Simulation summary

DFT (r2SCAN) gives Sr2Mg3Ir2 (C2/m) an interband part of Im ε(ω) at a photon energy of 3 eV of 8.2 and an interband part of Im ε(ω) at a photon energy of 5 eV of 3.7.

r²SCAN+rVV10 predicts that monoclinic Sr3Sc2HfAs6 (C2/m) has an interband part of Im ε(ω) at a photon energy of 3 eV of 5.7 and an interband part of Im ε(ω) at a photon energy of 5 eV of 8.9.

DFT (r2SCAN) gives hexagonal SrHf3As4 (P63/mmc) an interband part of Im ε(ω) at a photon energy of 3 eV of 9.8 and an interband part of Im ε(ω) at a photon energy of 5 eV of 9.9.

DFT (r2SCAN) predicts that tetragonal Gd2Ag (I4/mmm) has an interband part of Im ε(ω) at a photon energy of 0.5 eV of 30, an interband part of Im ε(ω) at a photon energy of 0.75 eV of 28, an interband part of Im ε(ω) at a photon energy of 1 eV of 27, an interband part of Im ε(ω) at a photon energy of 1.25 eV of 20, an interband part of Im ε(ω) at a photon energy of 1.5 eV of 18 and an interband part of Im ε(ω) at a photon energy of 2 eV of 17.

DFT (r2SCAN) gives rhombohedral CaAg9Sn2 (R-3m) an interband part of Im ε(ω) at a photon energy of 0.5 eV of 103, an interband part of Im ε(ω) at a photon energy of 0.75 eV of 64, an interband part of Im ε(ω) at a photon energy of 1 eV of 59, an interband part of Im ε(ω) at a photon energy of 1.25 eV of 48, an interband part of Im ε(ω) at a photon energy of 1.5 eV of 28 and an interband part of Im ε(ω) at a photon energy of 2 eV of 12.

DFT (r2SCAN) predicts that orthorhombic HfIr (Cmcm) has an interband part of Im ε(ω) at a photon energy of 3 eV of 15 and an interband part of Im ε(ω) at a photon energy of 5 eV of 15.

DFT (r2SCAN) predicts that tetragonal LaNiRhSnSb (P4/nmm) has an interband part of Im ε(ω) at a photon energy of 0.5 eV of 45, an interband part of Im ε(ω) at a photon energy of 0.75 eV of 42, an interband part of Im ε(ω) at a photon energy of 1 eV of 28, an interband part of Im ε(ω) at a photon energy of 1.25 eV of 26, an interband part of Im ε(ω) at a photon energy of 1.5 eV of 23 and an interband part of Im ε(ω) at a photon energy of 2 eV of 17.

DFT (r2SCAN) predicts that tetragonal V4Ru4Rh5 (I4/m) has an interband part of Im ε(ω) at a photon energy of 3 eV of 29 and an interband part of Im ε(ω) at a photon energy of 5 eV of 6.9.